DFT results

| Formula | Symmetry | Functional | Result |
|---|---|---|---|
| TiSiC2 | P63mc | PET-OMAD-S+D3(BJ) (machine-learned potential) | volume of the unit cell (8 atoms) 91.09 Å³ |
| InTeS2 | R-3m | r2SCAN | volume of the unit cell (hexagonal axes, 12 atoms) 306.8 Å³ |
| Ga2PbI2Br2 | C2/m | r²SCAN+rVV10 | volume of the unit cell (Z = 2) 502.3 Å³; volume per atom 35.88 Å³ |
| NiAs-type titanium monoarsenide | P6_3/mmc | LDA | volume of the unit cell 67.00 Å³; number of formula units Z 2 |
| BiScO3 (bismuth scandium oxide) | Pcca | r2SCAN | volume of the unit cell 302.5 Å³; number of formula units Z 4 |
| Ni6HfSb | P4/mmm | r2SCAN | volume of the unit cell 100.5 Å³; number of formula units Z 1 |
| YPd5Ga2 | I4/mmm | r2SCAN | volume of the unit cell (Z = 2) 253.4 Å³ |
| Nb3TiSSe7 | Pm | rev-vdW-DF2 | volume of the unit cell 260.9 Å³; number of atoms in the cell 12; volume per atom 21.74 Å³ |
| ZnZr3N4 | I4/mmm | OFR2 | volume of the unit cell (Z = 2) 185.4 Å³ |
| Hg2TlCsSb2 | P-3m1 | r2SCAN | volume of the unit cell 218.3 Å³; number of formula units Z 1 |
| Li9Mg3P4O16F3 | P6_3 | r2SCAN | volume of the unit cell 688.1 Å³; number of atoms in the cell 70; volume per atom 9.830 Å³ |
| SrTiO3 (strontium titanium trioxide) | P4mm | PBEsol | volume of the unit cell 59.20 Å³; number of atoms in the cell 5; volume per atom 11.84 Å³ |
| GaZr2ScC | P4/mmm | r2SCAN | volume of the unit cell 89.95 Å³; number of formula units Z 1 |
| Co4Se7S | R3 | SevenNet-0 (machine-learned potential) | volume of the unit cell (hexagonal axes) 588.8 Å³; number of formula units Z 3 |
| GeSiN2O | P2_1 | SevenNet-0 (machine-learned potential) | volume of the unit cell (10 atoms) 132.1 Å³ |
| In4Ni2Dy5 | Pbam | r2SCAN | volume of the unit cell (22 atoms) 506.4 Å³ |
| Zr3Hf2TiGe2P | Amm2 | PBEsol | volume of the unit cell 327.0 Å³; number of atoms in the cell 18 |
| ScYSi | I4/mmm | LDA | volume of the unit cell 255.9 Å³; number of atoms in the cell 12 |
| SnZnLi2S3Se | P1 | AM05 | volume of the unit cell (Z = 1) 178.8 Å³; volume per atom 22.36 Å³ |
| MgSO4 (anhydrous magnesium sulfate) | Cmcm | r2SCAN | volume of the unit cell 261.7 Å³; number of formula units Z 4 |
| ordered Si0.5Ge0.25Sn0.25 | P3m1 | r2SCAN | volume of the unit cell 96.69 Å³; number of atoms in the cell 4; volume per atom 24.17 Å³ |
| Ni5OF8 | P-1 | r²SCAN+U | volume of the unit cell (Z = 2) 310.0 Å³; volume per atom 11.07 Å³ |
| CuPd6Te | C2/m | r2SCAN | volume of the unit cell (Z = 2) 245.8 Å³ |
| B3P2As | Imm2 | rev-vdW-DF2 | volume of the unit cell (12 atoms) 149.2 Å³; volume per atom 12.43 Å³ |